Within a calculation of effective masses (r2SCAN on HSE06's structure, without spin-orbit coupling), Mg₆SbAsN₂ [#123] is found to have an abs(Ev↑ − Ev↓) of 0.00 eV and a larger of mean me* and mean mh* at the r²SCAN level of 0.31 m0. Ba₃NaSbO₆ [#167] was studied in a calculation of effective masses (r2SCAN on HSE06's structure, without spin-orbit coupling), where its abs(Ev↑ − Ev↓) equals 0.00 eV.